Calculated properties

- 2D heterostructure PdSe2/SnS: r²SCAN+rVV10 binding energy 18.7 meV/Å², spacing 3.15 Å, interface dipole 0.192 eV
- cubic FeCo (110)/cubic SrF2 (111) stack, coincidence cell 2: r²SCAN+rVV10 shortest distance across 2.13 Å, interface dipole 1.50 eV
- Mg2ZnSeS2 (Cmc21): r²SCAN elastic constant (C44) 21.2 GPa, elastic constant (C55) 19.6 GPa, elastic constant (C66) 21.8 GPa
- dolomite-type barium titanium borate, Nb replacing Ti (Nb_{Ti}): r²SCAN with HSE06 band edges (remark: further charges may be stable; The perfect crystal gains by a distortion that a defect or a carrier set off in another calculation, so it is probably unstable at 0 K, and these numbers are for the undistorted form) zero phonon line (hole capture at charge 0) 3.26 eV, relaxation energy (hole capture at charge 0) 0.86 eV, mean phonon energy (hole capture at charge 0) 112 meV, emission peak if radiative (hole capture at charge 0) 2.41 eV, emission width at 300 K (hole capture at charge 0) 0.74 eV
- Mg3HgO4 (Cmmm): revTPSS theoretical band gap 0.7 eV
- BaSrLa4Cd2O10 (I422): r²SCAN density 6.640 g/cm³, mean distance to the nearest neighbour 2.293 Å, lattice constant a 6.908 Å, lattice constant c 12.21 Å, mean distance from the Cd site to its 4 nearest neighbours 2.134 Å
- YKGeS4 (P21, No. 4): r²SCAN and r²SCAN+rVV10 (remark: signs depend on the cell's orientation) ions' part of the Pockels coefficient (r22) -2.02 pm/V, ions' part of the Pockels coefficient (r32) 0.49 pm/V, ions' part of the Pockels coefficient (r52) -0.67 pm/V, ions' part of the Pockels coefficient (r43) 0.08 pm/V, ions' part of the Pockels coefficient (r12) 0.19 pm/V, ions' part of the Pockels coefficient (r61) -0.01 pm/V
- WN2 (tungsten dinitride) (P-6m2, No. 187), +1.2% biaxial strain in the (10-10) plane: TASK theoretical band gap 1.2 eV
- Y2ScSb3 (C2/m): r²SCAN+rVV10 volume 28 Å³ per atom
- CaHBr (calcium hydride bromide) (P4/nmm, No. 129): diffusion Monte Carlo on cohesion (with LDA's fixed nodes, against r²SCAN+rVV10) correction by diffusion Monte Carlo to the cohesive energy -0.11 eV per atom
- PdMgSr4 (F-43m, No. 216), wavelength: 633, thickness: 10: r²SCAN least plasma energy over polarisations 1.84 eV, ratio of the second-greatest to the greatest of the three principal plasma energies 1, reflectance at 633 nm 65 %, plasmonic quality −ε1/ε2 at 633 nm 0.95, lightness L* 82, redness a* -1
- FeV6Si (Pm-3, No. 200): r²SCAN colour CIELAB (L*) 84, colour CIELAB (a*) 0.00, colour CIELAB (b*) 2, colour CIELAB (C*) 2
- NiAu2ScO6 (C2/c): r²SCAN+U magnetisation 0.094 T, spin polarisation at Fermi level 100 %
- amorphous Y0.9Al0.1O1.29N0.14 on 4H-SiC: r²SCAN with hybrid band edges (remark: a learned potential made the glass) hole barrier 1.364 eV
- ZnMg2BN3 (P63/mmc, No. 194): HSE electronic permittivity 4.06, refractive index 2.02, birefringence 0.047, reflectance below the gap 0.113, electronic polarisability 10.2 Å³ per formula unit
- C18H16N2O2 (P-1, No. 2): r²SCAN+rVV10 shifted to the HSE06 gap refractive index at 589 nm (at 25° from a) 1.71, refractive index at 589 nm (at 36° from b) 1.84, refractive index at 589 nm (at 26° from c) 2.34